DFT results

compound & space group & method & result \\
\hline
SrHgSn & P6$_{3}$mc & PET-OMat-S (machine-learned potential) & unit-cell volume (6 atoms) 180.0 Å³ \\
Co3Si2 & P-3m1 & r2SCAN meta-GGA & unit-cell volume 56.25 Å³; number of formula units Z 1 \\
Cd5SeTe4 & R3m & SevenNet-l3i5 (machine-learned potential) & unit-cell volume (hexagonal axes) 1052 Å³; number of formula units Z 3; volume per atom 35.08 Å³ \\
Ag2GdLi & P4/mmm & DFT (PBEsol) & unit-cell volume 82.58 Å³; number of formula units Z 1; volume per atom 20.65 Å³ \\
Sr4SiGeO8 & F222 & B3LYP & unit-cell volume (56 atoms) 896.9 Å³ \\
GaAl$_{2}$As$_{3}$ & P6$_{3}$mc & PET-OMat-S (machine-learned potential) & unit-cell volume 283.5 Å³; number of atoms in the cell 12; volume per atom 23.63 Å³ \\
Pr2Zn4AsSe3S2 & R3m & DFT (PBEsol) & unit-cell volume (hexagonal axes) 830.9 Å³; number of formula units Z 3; volume per atom 23.08 Å³ \\
NaNbCl$_{6}$ & P2$_{1}$ & r2SCAN+rVV10 & unit-cell volume 404.8 Å³; number of formula units Z 2; volume per atom 25.30 Å³ \\
La2PdGa3 & Pmc21 & r2SCAN+rVV10 & unit-cell volume 265.2 Å³; number of formula units Z 2; volume per atom 22.10 Å³ \\
CeCl2F6 & C2 & r2SCAN+rVV10 & unit-cell volume (Z = 2) 285.7 Å³ \\
Na$_{2}$SiSe$_{3}$ & Cmc2$_{1}$ & r2SCAN meta-GGA & unit-cell volume (Z = 4) 663.6 Å³ \\
NaCuReCl$_{6}$ & P2$_{1}$ & r2SCAN+rVV10 & unit-cell volume (Z = 2) 412.0 Å³ \\